Calculated properties

PBEsol gives NbAs (Pnma) (in the unit cell of MoAs) (remark: doubtful: two programs disagree under PBEsol) an extinction coefficient at 589 nm of 2.435.
PBEsol predicts that Hf$_6$CrSn$_2$ (P$\bar{6}$2m) (remark: doubtful: two programs disagree under PBEsol) has an extinction coefficient at 589 nm of 2.942.